Simulation summary

Within DFT-r2SCAN, trigonal Lu2NSeF (P3m1) is found to have a cell volume (Z = 1) of 85.05 Å³ and a volume per atom of 17.01 Å³.
triclinic AgSO4 (P-1) was studied in DFT-r2SCAN, where its cell volume V equals 164.6 Å³ and its number of formula units Z equals 2.
K3Sc3US8 (R-3m) was studied in r2SCAN+rVV10, where its volume of the conventional unit cell (hexagonal axes, Z = 3) equals 1116 Å³ and its volume per atom equals 24.79 Å³.
Within DFT-r2SCAN, tetragonal MnRh2ZnSb (I4/mmm) is found to have a cell volume (Z = 4) of 327.8 Å³.
Tb5Zn4Tl (R-3m) was studied in DFT-r2SCAN, where its volume of the conventional unit cell (hexagonal axes) equals 708.0 Å³ and its number of formula units Z equals 3.
Rb2LaNb2O7 (Cmcm) was studied in DFT-r2SCAN, where its unit cell volume equals 728.2 Å³ and its number of atoms in the cell equals 48.
Within DFT-r2SCAN, triclinic Si3CO8 (P1) is found to have a volume of the unit cell (12 atoms) of 167.8 Å³.
tetragonal Sc3LiAl2 (P4/mmm) was studied in DFT-HSE06, where its cell volume V equals 119.4 Å³, its number of formula units Z equals 1 and its volume per atom equals 19.90 Å³.
Ruddlesden-Popper Sr2HfO4 (I4/mmm) was studied in PET-OMAD-S (machine-learned potential), where its unit cell volume (14 atoms) equals 209.3 Å³.
hexagonal K3Sb was studied in PET-OMAD-S (machine-learned potential), where its conventional cell volume (8 atoms) equals 333.3 Å³.
wurtzite GaP (P63mc) was studied in DFT-PBEsol, where its unit cell volume (4 atoms) equals 80.25 Å³.
PbHgSSe (P3m1) was studied in DFT-PBEsol, where its cell volume (Z = 1) equals 110.6 Å³.
Within DFT-r2SCAN, Rb2HgSiSe4 (I-42m) is found to have a cell volume V of 475.5 Å³ and a number of atoms in the cell of 16.
Mg4SnN4 (P-1) was studied in DFT-r2SCAN, where its cell volume V equals 226.8 Å³ and its number of atoms in the cell equals 18.
Within DFT-PBEsol, rhombohedral ordered Ge3.5Si1.5C2 (R3m) is found to have a unit cell volume (hexagonal axes) of 649.1 Å³, a number of atoms in the cell of 42 and a volume per atom of 15.46 Å³.
hexagonal BaLiSn (P63/mmc) was studied in DFT-PBEsol, where its unit-cell volume (6 atoms) equals 184.9 Å³.
trigonal CuGa2S4 (P-3m1) was studied in r2SCAN+rVV10, where its cell volume V (7 atoms) equals 136.9 Å³.
Within DFT-r2SCAN, PrNiSb2 (P4/nmm) is found to have a unit cell volume (8 atoms) of 191.8 Å³ and a volume per atom of 23.98 Å³.
monoclinic ordered Ge0.75Si0.25O2 (C2/m) was studied in rigid-ion Morse (force field), where its conventional cell volume (24 atoms) equals 219.3 Å³.
Within DFT (LDA), α-Ta is found to have a unit cell volume (2 atoms) of 34.67 Å³.
Within DFT-PBE, rhombohedral GaAlP2 (R3m) is found to have a volume of the unit cell (hexagonal axes) of 250.5 Å³ and a number of formula units Z of 3.
Within DFT-r2SCAN, orthorhombic AgGaSTe (I212121) is found to have a cell volume V (16 atoms) of 411.5 Å³.
WMoRu4Rh2 (Amm2) was studied in DFT-PBEsol, where its cell volume equals 220.8 Å³, its number of formula units Z equals 2 and its volume per atom equals 13.80 Å³.
orthorhombic TiSi (Cmmm) was studied in DFT-r2SCAN, where its unit cell volume equals 57.61 Å³ and its number of formula units Z equals 2.
Within DFT-PBE, CdHgBeTe3 (P3m1) is found to have a volume of the unit cell (6 atoms) of 189.5 Å³ and a volume per atom of 31.59 Å³.
Within DFT-PBEsol, orthorhombic Ba2SnOS3 (Immm) is found to have a cell volume (Z = 2) of 331.2 Å³.
orthorhombic CsLi2Cl3 (Imm2) was studied in DFT-r2SCAN, where its unit cell volume equals 305.2 Å³ and its number of atoms in the cell equals 12.
Within EAM (force field), rhombohedral Ag6Al (R-3) is found to have a unit cell volume (hexagonal axes, 21 atoms) of 355.9 Å³.
Within DFT (LDA), rhombohedral BaPdInAl (R3m) is found to have a cell volume V (hexagonal axes) of 304.9 Å³ and a number of atoms in the cell of 12.
SrCaF4 (R-3m) was studied in DFT-r2SCAN, where its unit cell volume (hexagonal axes) equals 267.4 Å³ and its number of formula units Z equals 3.
Within DFT-PBEsol, monoclinic HfSn3S6Se2 (C2/m) is found to have a unit cell volume (24 atoms) of 570.8 Å³.
Within DFT-r2SCAN, trigonal Au2Ti4N3 (P-3m1) is found to have a volume of the conventional unit cell (9 atoms) of 109.0 Å³.